Calculated properties

TaPtSi (space group P63mc)
functional: PET-OMat-S (machine-learned potential)
shear modulus (Hill average): 56.70 GPa
Young's modulus (Hill average): 155.0 GPa
elastic constant C11: 291.8 GPa
elastic constant C12: 194.6 GPa
elastic constant C13: 141.3 GPa
elastic constant C33: 235.7 GPa

HfTa₂Mn₃, (110) surface slab, thickness ≈ 9 Å
functional: EV93
density of states within about 0.2 eV of the Fermi level: 0.771 states/eV per atom
spin polarisation near the Fermi level: -45.22 %
largest spin moment on one atom: 2.132 μB

V₃RuIr₆ (space group P2₁/m)
functional: r2SCAN
states at the Fermi level per eV per atom of its element (V 3d): 0.67
states at the Fermi level per eV per atom of its element (Ru 4d): 0.67
states at the Fermi level per eV per atom of its element (Ir 5d): 0.37

CdZn3TeSe3 (space group Pm)
functional: BEEF-vdW
remark: without LO-TO splitting
highest zone-center phonon frequency: 200 cm⁻¹

Mg₃Mo₂O₈(SeO₃) (space group P1̄)
functional: r2SCAN
bulk modulus: 105 GPa

Sn₃Te (space group P4/mmm)
functional: MACE-MPA-0 (machine-learned potential)
formation energy: -0.10 eV per atom

Rb₂ZrSiO₅ (space group Pnma)
functional: r2SCAN + spin-orbit coupling
valence spin splitting: 0.00 meV
valence spin splitting coefficient α: 0.00 eV Å
conduction spin splitting: 0.00 meV
conduction spin splitting coefficient α: 0.00 eV Å

SnGe₂ (space group Pmm2), neutral germanium monovacancy (site 8 of 8), 24-atom simulation cell, Sn-rich chemical potentials
functional: r2SCAN
formation energy: 1.71 eV